Calculated properties

EuLa3O4Cl4 (space group No. 25)
functional: r²SCAN shifted to the HSE06 gap
calculated blueshift of the absorption onset from the bandgap: 0.03 eV
direct absorption onset at α = 10 μm⁻¹: 2.95 eV
direct-transition absorption coefficient α(589 nm): 0.00 per μm
theoretical maximum power conversion efficiency of a 0.5 μm thick solar cell from direct absorption: 7.8 %

AlY4N3(0001) slab (space group No. 194), Y-terminated, with N beneath
functional: r2SCAN
vacuum work function: 4.3 eV

ZnRuCa4 (space group No. 15)
functional: r2SCAN
Bader partial charge averaged over Ca sites: 1.14 e
Bader partial charge averaged over Ru sites: -2.52 e
Bader partial charge averaged over Zn sites: -2.05 e

TaP (space group No. 225)
functional: PBEsol
density of states within about 0.2 eV of the Fermi energy: 0.667 states/eV per atom
average electron speed at the Fermi level: 7.343 10⁵ m/s
Hill-averaged shear modulus G_H: 81.20 GPa
E_Hill: 214.5 GPa
single-crystal elastic constant C11: 478.6 GPa
single-crystal elastic constant C12: 59.75 GPa